Crystal  Symmetry  Theory  Remark  Result
CsH₂I  #59  LDA  -  unit cell volume (8 atoms) 215.8 Å³; volume per atom 26.98 Å³
GeNbCSn  #25  PET-OMat-S (machine-learned potential)  doubtful: it relaxed to a cell whose proportions differ from the given one's by over 8%  unit cell volume 81.09 Å³; number of formula units Z 1
NbRuIn₂Sn₃  #69  r²SCAN  -  unit cell volume 6233 Å³; number of atoms in the cell 280
LaY₃Ag₂  #123  r²SCAN  -  unit cell volume (6 atoms) 167.1 Å³